## monoclinic Gd₂KNbO₆ [C2/m]
r²SCAN results
heat of formation: -3.26 eV atom⁻¹

## cubic AlCo₆Sc₁₂ [Im3̄], (110) facet
r²SCAN results
surface energy σ: 1.54 J/m^2

## Pt4Cu2In2B [I4/mmm]
r²SCAN results
ω_p: 5.46 eV
square root of the mean-square Fermi velocity: 6.39 ×10⁵ m/s
interconnect figure of merit ρλ: 12.9 ×10⁻¹⁶ Ω m²
ħω_p,min: 4.88 eV
maximum plasma energy ħω_p: 6.47 eV
ρλ along the most favorable axis: 10.5 ×10⁻¹⁶ Ω m²

## beta-Ga₂O₃, Ni on the Ga site, site 4i at 0.34 0 0.19
r²SCAN with HSE06 band edges results
number of unpaired electrons (q = +1): 0.00
number of unpaired electrons (q = 0): 1
number of unpaired electrons (q = -1): 2

## Pt7Cu [Fm-3m]
GGA-PBEsol results
lowest Γ-point phonon frequency excluding acoustic modes (imaginary reported as negative): 86.86 cm⁻¹
dimensionless electron–phonon coupling λ_el-ph: 0.398
electronic mean free path at T = 300 K: 7.192 nm

## Y4PdAg2Ga [R-3m], (10-10) surface, 5.8 Å film
r²SCAN+D3(BJ)+SOC results
vacuum work function: 3.27 eV

## trigonal KO₈Os₂Rb₃ [P3̄m1]
r²SCAN results
electron eff. mass (ab plane): 7.6 m₀

## tetragonal PdSb₃Zr₂ [P4̄m2]
r²SCAN results
magnitude of C_Q(Pd): 156 MHz
maximum palladium nuclear quadrupole resonance (NQR) frequency: 46.7 MHz

## Ia-3 La2O3(110) on Fm-3m PbS(110)
r²SCAN+rVV10 results
work of separation W_sep: 0.98 J/m^2
shortest film–substrate distance: 2.23 Å
potential step due to the interface dipole: -1.63 eV

## rhombohedral GaNd₂Te [R3̄m]
r²SCAN results
ρ_calc: 6.61 g/cc
energy relative to competing phases: 77 meV atom⁻¹
density of states at the Fermi level: 0.51 per eV per atom

## orthorhombic AlCu₂O₇Sr₂Y [Ima2]
r²SCAN+U results
nearest-neighbour Al–O distance: 1.75 Å
nearest-neighbour Cu–O distance: 1.93 Å
nearest-neighbour Y–O distance: 2.34 Å
nearest-neighbour Sr–O distance: 2.45 Å

## hexagonal Ir₂RhZn₃Zr₃ [P6̄2m]
r²SCAN results
real permittivity ε′ at 633 nm: 4.9
dielectric loss factor ε″ at 633 nm wavelength: 16

## monoclinic LaO₄Y [Cm]
r²SCAN results
isochoric specific heat capacity (298 K): 0.417 J/(g K)

## rock-salt NiO
HSE results
theoretical VBM–CBM gap: 4.51 eV
measured: band gap = 4.0 eV (NaCl type, approximate experimental value)

## monoclinic La₆P₂SbTe₃ [C2/m]
r²SCAN+rVV10 results
unscreened intraband plasma energy: 2.53 eV
minimum unscreened ħω_p over polarizations: 2.17 eV
energy of the lowest-lying plasmon: 1.38 eV
transparency window width above the plasmon energy: 0.00 eV
solar absorptance of an opaque sample: 64 %
luminous transmittance of a 10 nm thick film: 59 %

## monoclinic Al₂Ba₂CaF₁₄Mg [C2/c], valence-band holes
r²SCAN + SOC results
remark: The holes are so heavy that they may hop rather than move in bands, which the calculation assumes
Seebeck coefficient at 300 K and a carrier concentration of 1e+18 cm⁻³: 764 μV/K
Seebeck coefficient at 300 K and a carrier concentration of 1e+19 cm⁻³: 566 μV/K
Seebeck coefficient at 300 K and a carrier concentration of 1e+20 cm⁻³: 368 μV/K
Seebeck coefficient at 300 K and a carrier concentration of 1e+21 cm⁻³: 176 μV/K